Simulation summary

ruthenium(0001)/strontium hafnate (001)
functional: r2SCAN+rVV10 with HSE06 band edges
n-type barrier height: 2.12 eV

FeIn4Rh5 (space group P4/mmm, no. 123)
functional: r²SCAN
elastic constant C11: 263 GPa
elastic constant C12: 118 GPa
elastic constant C13: 158 GPa
elastic constant C33: 215 GPa
elastic constant C44: 93.3 GPa
elastic constant C66: 84.8 GPa